Calculated properties

Sc<sub>3</sub>Ba<sub>4</sub>O<sub>10</sub> (I4/mmm); r2SCAN meta-GGA (remark: metallic, and in good metals electrons carry most of the heat); ratio of bulk to shear moduli (K/G) 2.36; compressional wave velocity 5.71 km s⁻¹; S-wave velocity V<sub>S</sub> 2.97 km s⁻¹; mean sound velocity v<sub>m</sub> 3.33 km s⁻¹; θ<sub>Debye</sub> 398 K; κ<sub>ph</sub>,min 1.0 W/(m·K)
CrSbTe<sub>4</sub> (C2/m); r2SCAN+rVV10 (remark: metallic, and in good metals electrons carry most of the heat); ratio of bulk to shear moduli (K/G) 3.25; compressional wave velocity 2.93 km s⁻¹; S-wave velocity V<sub>S</sub> 1.37 km s⁻¹; mean sound velocity v<sub>m</sub> 1.54 km s⁻¹; θ<sub>Debye</sub> 149 K; κ<sub>ph</sub>,min 0.33 W/(m·K)
fluorite-type radium fluoride; r2SCAN meta-GGA; ratio of bulk to shear moduli (K/G) 2.50; compressional wave velocity 3.56 km s⁻¹; S-wave velocity V<sub>S</sub> 1.82 km s⁻¹; mean sound velocity v<sub>m</sub> 2.04 km s⁻¹; θ<sub>Debye</sub> 217 K; κ<sub>ph</sub>,min 0.51 W/(m·K)
Al<sub>12</sub>ZnMg<sub>3</sub> (P4/mmm); r2SCAN meta-GGA (remark: metallic, and in good metals electrons carry most of the heat); ratio of bulk to shear moduli (K/G) 2.01; compressional wave velocity 6.75 km s⁻¹; S-wave velocity V<sub>S</sub> 3.70 km s⁻¹; mean sound velocity v<sub>m</sub> 4.12 km s⁻¹; θ<sub>Debye</sub> 478 K; κ<sub>ph</sub>,min 1.2 W/(m·K)
MnPO<sub>4</sub>F (P-1); r2SCAN+U; ratio of bulk to shear moduli (K/G) 1.39; compressional wave velocity 6.64 km s⁻¹; S-wave velocity V<sub>S</sub> 4.02 km s⁻¹; mean sound velocity v<sub>m</sub> 4.44 km s⁻¹; θ<sub>Debye</sub> 592 K; κ<sub>ph</sub>,min 1.6 W/(m·K)
IrSrSiO<sub>6</sub> (P312); r2SCAN meta-GGA; ratio of bulk to shear moduli (K/G) 2.16; compressional wave velocity 5.85 km s⁻¹; S-wave velocity V<sub>S</sub> 3.13 km s⁻¹; mean sound velocity v<sub>m</sub> 3.50 km s⁻¹; θ<sub>Debye</sub> 446 K; κ<sub>ph</sub>,min 1.2 W/(m·K)
olivine-type Mg<sub>2</sub>SiSe<sub>4</sub>; r2SCAN meta-GGA; ratio of bulk to shear moduli (K/G) 1.85; compressional wave velocity 4.61 km s⁻¹; S-wave velocity V<sub>S</sub> 2.59 km s⁻¹; mean sound velocity v<sub>m</sub> 2.88 km s⁻¹; θ<sub>Debye</sub> 300 K; κ<sub>ph</sub>,min 0.66 W/(m·K)
W<sub>3</sub>O<sub>8</sub> (P2/c); r2SCAN+U; ratio of bulk to shear moduli (K/G) 3.00; compressional wave velocity 4.74 km s⁻¹; S-wave velocity V<sub>S</sub> 2.28 km s⁻¹; mean sound velocity v<sub>m</sub> 2.56 km s⁻¹; θ<sub>Debye</sub> 331 K; κ<sub>ph</sub>,min 0.98 W/(m·K)
CaC<sub>12</sub> (P6/mmm); r2SCAN+rVV10 (remark: metallic, and in good metals electrons carry most of the heat); ratio of bulk to shear moduli (K/G) 1.48; compressional wave velocity 10.8 km s⁻¹; S-wave velocity V<sub>S</sub> 6.47 km s⁻¹; mean sound velocity v<sub>m</sub> 7.16 km s⁻¹; θ<sub>Debye</sub> 1007 K; κ<sub>ph</sub>,min 3.0 W/(m·K)
HgAg<sub>2</sub>SiS<sub>4</sub> (Pmn2<sub>1</sub>); r2SCAN meta-GGA; ratio of bulk to shear moduli (K/G) 3.86; compressional wave velocity 3.91 km s⁻¹; S-wave velocity V<sub>S</sub> 1.72 km s⁻¹; mean sound velocity v<sub>m</sub> 1.94 km s⁻¹; θ<sub>Debye</sub> 205 K; κ<sub>ph</sub>,min 0.51 W/(m·K)
SbNS (P21/c); r2SCAN+rVV10; ratio of bulk to shear moduli (K/G) 1.96; compressional wave velocity 2.12 km s⁻¹; S-wave velocity V<sub>S</sub> 1.17 km s⁻¹; mean sound velocity v<sub>m</sub> 1.30 km s⁻¹; θ<sub>Debye</sub> 124 K; κ<sub>ph</sub>,min 0.25 W/(m·K)
Ag2GeP2 (I-42d); r2SCAN meta-GGA; ratio of bulk to shear moduli (K/G) 2.33; compressional wave velocity 4.71 km s⁻¹; S-wave velocity V<sub>S</sub> 2.46 km s⁻¹; mean sound velocity v<sub>m</sub> 2.75 km s⁻¹; θ<sub>Debye</sub> 306 K; κ<sub>ph</sub>,min 0.75 W/(m·K)
Zn<sub>7</sub>Au<sub>4</sub>Ba<sub>3</sub> (C2/m); r2SCAN meta-GGA (remark: metallic, and in good metals electrons carry most of the heat); ratio of bulk to shear moduli (K/G) 2.61; compressional wave velocity 2.82 km s⁻¹; S-wave velocity V<sub>S</sub> 1.42 km s⁻¹; mean sound velocity v<sub>m</sub> 1.59 km s⁻¹; θ<sub>Debye</sub> 167 K; κ<sub>ph</sub>,min 0.39 W/(m·K)
Ho2FeGa8 (P4/mmm, no. 123); r2SCAN meta-GGA (remark: metallic, and in good metals electrons carry most of the heat); ratio of bulk to shear moduli (K/G) 1.53; compressional wave velocity 4.34 km s⁻¹; S-wave velocity V<sub>S</sub> 2.57 km s⁻¹; mean sound velocity v<sub>m</sub> 2.84 km s⁻¹; θ<sub>Debye</sub> 325 K; κ<sub>ph</sub>,min 0.78 W/(m·K)
Sn<sub>3</sub>La<sub>5</sub>Br (P6<sub>3</sub>/mcm); r2SCAN meta-GGA (remark: metallic, and in good metals electrons carry most of the heat); ratio of bulk to shear moduli (K/G) 1.68; compressional wave velocity 3.86 km s⁻¹; S-wave velocity V<sub>S</sub> 2.23 km s⁻¹; mean sound velocity v<sub>m</sub> 2.47 km s⁻¹; θ<sub>Debye</sub> 232 K; κ<sub>ph</sub>,min 0.46 W/(m·K)
Sn<sub>4</sub>Sb<sub>2</sub>TeSe (Fmm2); r2SCAN+rVV10 (remark: metallic, and in good metals electrons carry most of the heat); ratio of bulk to shear moduli (K/G) 2.67; compressional wave velocity 3.30 km s⁻¹; S-wave velocity V<sub>S</sub> 1.65 km s⁻¹; mean sound velocity v<sub>m</sub> 1.85 km s⁻¹; θ<sub>Debye</sub> 179 K; κ<sub>ph</sub>,min 0.39 W/(m·K)
Nb<sub>5</sub>S<sub>2</sub> (C2/c); r2SCAN meta-GGA (remark: metallic, and in good metals electrons carry most of the heat); ratio of bulk to shear moduli (K/G) 3.31; compressional wave velocity 5.91 km s⁻¹; S-wave velocity V<sub>S</sub> 2.74 km s⁻¹; mean sound velocity v<sub>m</sub> 3.09 km s⁻¹; θ<sub>Debye</sub> 362 K; κ<sub>ph</sub>,min 0.98 W/(m·K)
InRhLa<sub>4</sub>Ge<sub>4</sub> (C2/m); r2SCAN meta-GGA (remark: metallic, and in good metals electrons carry most of the heat); ratio of bulk to shear moduli (K/G) 2.00; compressional wave velocity 4.06 km s⁻¹; S-wave velocity V<sub>S</sub> 2.22 km s⁻¹; mean sound velocity v<sub>m</sub> 2.48 km s⁻¹; θ<sub>Debye</sub> 253 K; κ<sub>ph</sub>,min 0.56 W/(m·K)
ZrCu<sub>2</sub>TeS<sub>2</sub> (C2/m); r2SCAN meta-GGA; ratio of bulk to shear moduli (K/G) 2.53; compressional wave velocity 3.24 km s⁻¹; S-wave velocity V<sub>S</sub> 1.65 km s⁻¹; mean sound velocity v<sub>m</sub> 1.85 km s⁻¹; θ<sub>Debye</sub> 199 K; κ<sub>ph</sub>,min 0.48 W/(m·K)
Sr2Zn(OH)6 (P21/c); r2SCAN meta-GGA; ratio of bulk to shear moduli (K/G) 1.86; compressional wave velocity 5.13 km s⁻¹; S-wave velocity V<sub>S</sub> 2.87 km s⁻¹; mean sound velocity v<sub>m</sub> 3.19 km s⁻¹; θ<sub>Debye</sub> 449 K; κ<sub>ph</sub>,min 1.3 W/(m·K)
InAu<sub>6</sub>Cu (P4/mmm); r2SCAN meta-GGA (remark: metallic, and in good metals electrons carry most of the heat); ratio of bulk to shear moduli (K/G) 9.61; compressional wave velocity 3.12 km s⁻¹; S-wave velocity V<sub>S</sub> 0.94 km s⁻¹; mean sound velocity v<sub>m</sub> 1.07 km s⁻¹; θ<sub>Debye</sub> 124 K; κ<sub>ph</sub>,min 0.42 W/(m·K)
GaCrTaC (P6<sub>3</sub>mc); r2SCAN meta-GGA (remark: metallic, and in good metals electrons carry most of the heat); ratio of bulk to shear moduli (K/G) 1.59; compressional wave velocity 5.62 km s⁻¹; S-wave velocity V<sub>S</sub> 3.28 km s⁻¹; mean sound velocity v<sub>m</sub> 3.64 km s⁻¹; θ<sub>Debye</sub> 459 K; κ<sub>ph</sub>,min 1.2 W/(m·K)
Ba2MnZn2As2O2 (I4/mmm); r2SCAN meta-GGA; ratio of bulk to shear moduli (K/G) 1.57; compressional wave velocity 4.53 km s⁻¹; S-wave velocity V<sub>S</sub> 2.66 km s⁻¹; mean sound velocity v<sub>m</sub> 2.95 km s⁻¹; θ<sub>Debye</sub> 327 K; κ<sub>ph</sub>,min 0.76 W/(m·K)
DyCo4B (P6/mmm, no. 191); r2SCAN meta-GGA (remark: metallic, and in good metals electrons carry most of the heat); ratio of bulk to shear moduli (K/G) 2.17; compressional wave velocity 5.43 km s⁻¹; S-wave velocity V<sub>S</sub> 2.90 km s⁻¹; mean sound velocity v<sub>m</sub> 3.24 km s⁻¹; θ<sub>Debye</sub> 419 K; κ<sub>ph</sub>,min 1.2 W/(m·K)